Simulation summary

Within r2SCAN meta-GGA, stannite copper manganese tin selenide (I-42m) is found to have a root mean square atomic displacement (Cu, ∥ c, 298 K) of 0.147 angstrom, a u_rms,⊥c(Cu, 298 K) of 0.138 angstrom, a root mean square atomic displacement (Mn, ∥ c, 298 K) of 0.126 angstrom, a u_rms,⊥c(Mn, 298 K) of 0.119 angstrom, a root mean square atomic displacement (Sn, ∥ c, 298 K) of 0.101 angstrom and a u_rms,⊥c(Sn, 298 K) of 0.105 angstrom.
Zr(La) in La6MoO12 (R-3) (in the growth limit that most favours this defect) was studied in r2SCAN with HSE06 band edges (remark: further charges may be stable), where its formation energy at the VBM for charge state +1 equals -1.79 eV and its formation energy at the VBM for charge state 0 equals 0.91 eV.